Formula; Symmetry; Functional; Result
NaCuC2; P4/mmm, tetragonal; DFT (r2SCAN); "one-dimensional r.m.s. amplitude of vibration of sodium atoms at 298 K 0.166 Å; one-dimensional r.m.s. amplitude of vibration of copper atoms at 298 K 0.146 Å; one-dimensional r.m.s. amplitude of vibration of carbon atoms at 298 K 0.126 Å"
BaF; Fddd, orthorhombic; DFT (r2SCAN); "one-dimensional r.m.s. amplitude of vibration of barium atoms at 298 K 0.134 Å; one-dimensional r.m.s. amplitude of vibration of fluorine atoms at 298 K 0.145 Å"
CaCuN; P4_2/mmc, tetragonal; DFT (r2SCAN); "one-dimensional r.m.s. amplitude of vibration of calcium atoms at 298 K 0.081 Å; one-dimensional r.m.s. amplitude of vibration of copper atoms at 298 K 0.092 Å; one-dimensional r.m.s. amplitude of vibration of nitrogen atoms at 298 K 0.090 Å"
spinel MnRh2O4; -; r2SCAN+U; "one-dimensional r.m.s. amplitude of vibration of manganese atoms at 298 K 0.077 Å; one-dimensional r.m.s. amplitude of vibration of rhodium atoms at 298 K 0.057 Å; one-dimensional r.m.s. amplitude of vibration of oxygen atoms at 298 K 0.072 Å"
BaFe2Al9; P6/mmm; DFT (r2SCAN); "one-dimensional r.m.s. amplitude of vibration of barium atoms at 298 K 0.111 Å; one-dimensional r.m.s. amplitude of vibration of iron atoms at 298 K 0.067 Å; one-dimensional r.m.s. amplitude of vibration of aluminum atoms at 298 K 0.087 Å"
LiSi2B; P4_2/nmc, tetragonal; DFT (r2SCAN); "one-dimensional r.m.s. amplitude of vibration of lithium atoms at 298 K 0.122 Å; one-dimensional r.m.s. amplitude of vibration of silicon atoms at 298 K 0.066 Å; one-dimensional r.m.s. amplitude of vibration of boron atoms at 298 K 0.070 Å"
K2S3; Cmc21; r2SCAN+rVV10; "one-dimensional r.m.s. amplitude of vibration of potassium atoms at 298 K 0.151 Å; one-dimensional r.m.s. amplitude of vibration of sulfur atoms at 298 K 0.138 Å"
Ba2CdBr6; P2_1/c, monoclinic; r2SCAN+rVV10; "one-dimensional r.m.s. amplitude of vibration of barium atoms at 298 K 0.140 Å; one-dimensional r.m.s. amplitude of vibration of cadmium atoms at 298 K 0.145 Å; one-dimensional r.m.s. amplitude of vibration of bromine atoms at 298 K 0.148 Å"